DFT results

| crystal | symmetry | case | method | result | expt. |
|---|---|---|---|---|---|
| ICl | Cmcm | - | r2SCAN+D3(BJ) | softest optical mode frequency at q = 0 (negative if unstable) 54.43 cm^-1 | - |
| HfPt₃ | Pm-3m | with the lattice vectors of VPt₃ | BEEF-vdW | softest optical mode frequency at q = 0 (negative if unstable) 133.7 cm^-1 | - |
| SiSe₂F₅ | C2/m | +0.75% [100]/[010] shear strain | HSE06+D3(BJ) | softest optical mode frequency at q = 0 (negative if unstable) 42.62 cm^-1 | - |
| ZrV5N6 | P-3m1 | - | GGA-PBEsol | softest optical mode frequency at q = 0 (negative if unstable) 87.17 cm^-1 | - |
| YAgSSe | P2₁ | - | GGA-PBEsol | softest optical mode frequency at q = 0 (negative if unstable) 44.31 cm^-1 | - |
| RbK₂NaBr₄ | P2/m | - | PET-MAD-S 1.6 (machine-learned potential) | softest optical mode frequency at q = 0 (negative if unstable) 39.90 cm^-1 | - |
| Na₃TeO₄Cl | P-43m | - | MACE-MPA-0 (machine-learned potential) | softest optical mode frequency at q = 0 (negative if unstable) 82.82 cm^-1 | - |
| In₃AlSbAs₃ | Cm | - | GGA-PBEsol | softest optical mode frequency at q = 0 (negative if unstable) 36.31 cm^-1 | - |
| K₂Li₂SeTe | P4mm | uniaxial strain ε = -1.2% along [110] | HISS | softest optical mode frequency at q = 0 (negative if unstable) 80.53 cm^-1 | - |
| tetragonal YOF | - | +3% [110]/[001] shear strain | r²SCAN | softest optical mode frequency at q = 0 (negative if unstable) 132.5 cm^-1; mean electronic dielectric constant ε∞ 3.206; isotropically averaged refractive index n(λ → ∞) 1.791 | unstrained YOF (tetragonal, P4/nmm): refractive index = 1.682 (at 589 nm, least principal value) |
| AuZn₂Ga | P4/mmm | - | HSE | softest optical mode frequency at q = 0 (negative if unstable) 68.07 cm^-1 | - |
| InSnO₃ | P-31m | - | r2SCAN+D3(BJ) | softest optical mode frequency at q = 0 (negative if unstable) 100.9 cm^-1 | - |
| In₂BC₂ | I4/mmm | - | HSE12 | softest optical mode frequency at q = 0 (negative if unstable) 91.56 cm^-1 | - |
| AgAuIn₂ | P4/mmm | at 10 gigapascals | GGA-PBEsol | softest optical mode frequency at q = 0 (negative if unstable) 75.82 cm^-1 | - |
| Cd4ZnS2Te3 | R3m | - | GGA-PBEsol | softest optical mode frequency at q = 0 (negative if unstable) 22.62 cm^-1 | - |
| TiAs₂O₆Cl₂ | P-3 | - | SevenNet-0+D3(BJ) (machine-learned potential) | softest optical mode frequency at q = 0 (negative if unstable) 69.45 cm^-1 | - |